Crystal, Space group, Theory, Result
MgPb2, Pnma, PET-OMat-S (machine-learned potential), unit cell volume (12 atoms) 344.2 Å³
Na2TiMoO6, "P4/mmm, no. 123", PBEsol, unit cell volume (10 atoms) 114.3 Å³
ScNb, R-3m, PET-OMAD-S (machine-learned potential), "unit cell volume (hexagonal axes, 6 atoms) 117.7 Å³; volume per atom 19.62 Å³"
Pd7InGa2, I4/mmm, r2SCAN+rVV10, cell volume V (Z = 2) 319.2 Å³; volume per atom 15.96 Å³
Hg5STe4, "Imm2, no. 44", PBEsol, cell volume 651.8 Å³; number of formula units Z 2
Co5Pd3, "P-6m2, no. 187", EAM (force field), volume of the conventional unit cell 101.6 Å³; number of formula units Z 1; volume per atom 12.70 Å³
Ti2Co3Ga, P-3m1, PBEsol, unit cell volume (Z = 2) 146.8 Å³
CuZn2GaSe4, "I-4, no. 82", r2SCAN+rVV10, volume of the unit cell (16 atoms) 351.4 Å³